NiPt2Zn (space group P4/mmm), on the lattice of NiCu2Zn; DFT-LDA (remark: doubtful); mean Fermi velocity: 3.756 10⁵ m/s
C$_2$PbSi (space group Pmm2, no. 25); rev-vdW-DF2 (remark: doubtful); mean Fermi velocity: 6.997 10⁵ m/s
CrFeW$_2$ (space group Fm$\bar{3}$m, no. 225); DFT-LDA (remark: doubtful); mean Fermi velocity: 2.935 10⁵ m/s
AgCu$_2$Pt (space group I$\bar{4}$m2, no. 119); DFT-LDA (remark: doubtful); mean Fermi velocity: 7.911 10⁵ m/s
Cd$_2$MgSn (space group P4/mmm, no. 123); WC (remark: doubtful); mean Fermi velocity: 10.83 10⁵ m/s
La2RhPd (space group P4/mmm); r2SCAN meta-GGA (remark: doubtful); mean Fermi velocity: 5.201 10⁵ m/s
Au$_2$MgMo (space group P4/mmm, no. 123); BLYP; mean Fermi velocity: 5.451 10⁵ m/s